When the Y-Zn-Sn compound Y6ZnSn2 (P-62m) is calculated with r²SCAN, the energy above hull is 15 meV/atom, the cohesive energy is 4.22 eV/atom, the states at Fermi level is 0.52 per eV per atom, the unenhanced Sommerfeld coefficient is 10.98 mJ/(mol K²), the density is 5.44 g/cm³ and the formation energy with spin-orbit coupling is -0.590 eV/atom.

We ran r²SCAN on the Zr-Pd-Al compound ZrPdAl (P-62c) and found that its energy above hull is 0.0 meV/atom, its cohesive energy is 5.26 eV/atom, its states at Fermi level is 0.49 per eV per atom, its unenhanced Sommerfeld coefficient is 3.45 mJ/(mol K²) and its density is 7.03 g/cm³.